First-principles data

Formula; Space group; Case; measured; Method; Result
Ag₂CuTaTe₄; P4̄2m, tetragonal; -; -; r2SCAN+rVV10; constant-volume specific heat (Cv, 298 K) 0.199 kJ/(kg K)
C₁₄H₁₆; P1̄, triclinic; -; -; r2SCAN+rVV10; "ratio of bulk to shear moduli (K/G) 1.74; longitudinal speed of sound 3.96 km/s; shear wave velocity 2.26 km/s; Debye velocity 2.51 km/s; Debye temperature 373 K; minimum lattice contribution to the thermal conductivity 1.2 W m-1 K-1"
Sr₂Pt₅Ge₃; Ibam, orthorhombic; -; -; r2SCAN; enthalpy of formation -0.8 eV atom⁻¹
Ba₆Au₃P; P2₁/c, monoclinic; -; -; r2SCAN; "Ba 5d partial density of states at the Fermi level per eV per Ba atom 0.66; Au 5d partial density of states at the Fermi level per eV per Au atom 0.023; P 3p partial density of states at the Fermi level per eV per P atom 0.27"
K₂UF₆; P6̄2m, hexagonal; -; density = 5.1 g/cm³ (β1, hexagonal, X-ray diffraction); r2SCAN+U; "energy above the convex hull 0.0 meV atom⁻¹; theoretical density 5.18 g/cm³"
Sr₃CoTaO₇; Fmm2, orthorhombic; -; -; r2SCAN+U; "avg. Bader vol. (Sr) 16.6 Å^3; avg. Bader vol. (Co) 7.7 Å^3; avg. Bader vol. (Ta) 8.7 Å^3; avg. Bader vol. (O) 13.8 Å^3"
In₂O₃ (110) on a Bi₄Ge₃O₁₂ (110) substrate; -; -; -; r2SCAN+rVV10; "work of interfacial separation 1.63 J/m2; shortest nearest-neighbour distance across the interface 1.79 angstrom; dipole potential step across the interface -0.920 eV"
In₂O₃; C2/m, monoclinic; -; In2O3 (Ia-3): electron mass = 0.3 m_e (density-of-states); r2SCAN; "me*[010] 0.21 m₀; effective electron mass m*e (⊥ to that direction) 0.19 m₀"
Na₂Hf(OH)₆(101̄1) slab; R3̄, rhombohedral; top layer H, then O and Na; -; r2SCAN+rVV10; surface formation energy 0.4 J/m2
MgZn₃S₂Te₂; R3m, rhombohedral; -; -; r2SCAN; electron effective mass 0.18 m₀
Rb₂CuTaSe₄; Fddd, orthorhombic; -; -; r2SCAN+rVV10; calculated energy band gap 2.2 eV
Ag₂SnSiTe₄; Fmm2, orthorhombic; -; -; r2SCAN with spin–orbit coupling; "spin splitting ΔEVB 20 meV; coefficient α of the SOC-induced valence-band spin splitting 0.64 eV Å; CB spin splitting 12 meV; conduction band spin splitting parameter αc 0.45 eV Å"